Simulation summary

Crystal	Space group	Functional	Result
BaMg2RhZn	P4/mmm, No. 123	r2SCAN	Mg quadrupolar coupling constant CQ (absolute value) 16.6 MHz; highest NQR transition frequency for Mg 4.95 MHz; electric field gradient Vzz at Rh -5.11 ×10²¹ V/m²; ηQ(Rh) 0.00; electric field gradient Vzz at Zn -11.4 ×10²¹ V/m²; ηQ(Zn) 0.00
Sc2Ge2O7	Fd-3m, No. 227	r2SCAN	Ge quadrupolar coupling constant CQ (absolute value) 13.9 MHz; highest NQR transition frequency for Ge 2.32 MHz